{"compound": "gittinsite (CaZrSi₂O₇)", "system": "Ca_Zr defect", "method": "r2SCAN with HSE06 band edges", "FWHM at room temperature of the luminescence from electron capture by a centre of charge -1 [eV]": 0.80}
{"compound": "ordered LiTa₀.₇₅Nb₀.₂₅O₃", "space_group": "R3", "system": "Va_O defect, site 9b at 0.05 0.34 0.61", "method": "r2SCAN with HSE06 band edges", "remark": "further charges may be stable", "full width at half maximum of the emission band at room temperature for hole capture at charge +1 [eV]": 0.70}
{"compound": "BaZn2(AsO4)2", "space_group": "P21/c", "system": "Si on As's site, site 4e at 0.06 0.09 0.74", "method": "r2SCAN with HSE06 band edges", "remark": "further charges may be stable", "FWHM at room temperature of the luminescence from electron capture by a centre of charge 0 [eV]": 0.72}
{"compound": "H1 In1 O4 Se1", "space_group": "P1̄", "system": "Va_H defect, site 2i at 0.16 0.24 0.39", "method": "r2SCAN with HSE06 band edges", "FWHM at room temperature of the luminescence from electron capture by a centre of charge 0 [eV]": 0.70}
{"compound": "Mg2TeSe", "space_group": "Cm", "system": "F on Se's site, site 2a at 0.93 0 0.29", "method": "r2SCAN+rVV10 with HSE06 band edges", "full width at half maximum of the emission band at room temperature for hole capture at charge 0 [eV]": 0.61}
{"compound": "YAlO3", "space_group": "Pnma", "system": "Eu on Y's site", "method": "r2SCAN with HSE06 band edges", "full width at half maximum of the emission band at room temperature for hole capture at charge -1 [eV]": 0.61}
{"compound": "La3 O6 Y1", "space_group": "Ia3̄", "system": "Va_O defect", "method": "r2SCAN with HSE06 band edges", "remark": "further charges may be stable", "full width at half maximum of the emission band at room temperature for hole capture at charge +1 [eV]": 0.50}
{"compound": "Bi2 O2 Se3 Sr2", "space_group": "C2/m", "system": "N_O defect", "method": "r2SCAN with HSE06 band edges", "FWHM at room temperature of the luminescence from electron capture by a centre of charge 0 [eV]": 0.40}